DFT results

Compound & Symmetry & Functional & Result \\
\hline
NaLaRuH6 & F-43m & PBEsol & cell volume (36 atoms) 376.0 Å³ \\
beta-NiAl & - & PBEsol & unit cell volume (Z = 1) 23.46 Å³; volume per atom 11.73 Å³ \\
Hf2Ti2VSe10 & C2/m & rVV10 & volume of the unit cell (Z = 2) 705.7 Å³ \\
Sr3ZrSn2O9 & Cmmm & PET-OMAD-S (machine-learned potential) & cell volume 407.9 Å³; number of formula units Z 2 \\
Cs5AuBi2 & I4/mcm & r²SCAN+rVV10 & volume of the unit cell (32 atoms) 1582 Å³; volume per atom 49.45 Å³ \\
Pd5CoGeSi2 & Amm2 & BLYP & volume of the unit cell 276.2 Å³; number of atoms in the cell 18 \\
Cu2IrMg & P4/mmm & r2SCAN & unit cell volume 53.11 Å³; number of atoms in the cell 4 \\
NaCdP & F-43m & SCAN+rVV10 & cell volume (12 atoms) 253.8 Å³ \\
InGa2Al3As6 & P3m1 & PBEsol & cell volume V 284.0 Å³; number of atoms in the cell 12 \\
Cd4HgTe5 & I-4m2 & HSE06 & volume of the unit cell 706.9 Å³; number of atoms in the cell 20 \\
KGaTe2 & I-42d & r2SCAN & cell volume 582.5 Å³; number of atoms in the cell 16; volume per atom 36.41 Å³ \\
Hf2Nb2In & I4/mmm & HISS & cell volume 202.8 Å³; number of atoms in the cell 10 \\
La2AlNiO6 & C2/m & HSE06 & volume of the unit cell (Z = 2) 222.0 Å³; volume per atom 11.10 Å³ \\
zinc-blende SnC & - & PET-OMat-S (machine-learned potential) & unit cell volume (8 atoms) 131.3 Å³ \\
NaAcPo2 & R-3m & HSE06 & cell volume (hexagonal axes) 471.2 Å³; number of formula units Z 3; volume per atom 39.27 Å³ \\
Mg2RuZn & Imm2 & r2SCAN & unit-cell volume (8 atoms) 125.4 Å³ \\